DFT results

[r²SCAN] Pb2MgPuO8 [Cmmm]: ΔE_f = -1.8 eV atom⁻¹
[HSE06] Cd6Si2N [Fm-3m, no. 225] (remark: doubtful: it includes the strain energy of another functional's geometry): ΔE_f = 0.5 eV atom⁻¹
[r²SCAN] Pt4Cu2Ga [P1]: ΔE_f = -0.3 eV atom⁻¹
[r²SCAN] AuIn3Sn [C2/m, no. 12]: ΔE_f = -0.1 eV atom⁻¹
[r²SCAN] TaNiP2 [Pnma, no. 62]: ΔE_f = -0.8 eV atom⁻¹
[r²SCAN+rVV10] MgSb2Te2Se2 [R-3m]: ΔE_f = -0.5 eV atom⁻¹
[r²SCAN] AlHfVO6 [P2/c]: ΔE_f = -3.1 eV atom⁻¹
[r²SCAN] kyawthuite (BiSbO4) [C2/c]: ΔE_f = -1.5 eV atom⁻¹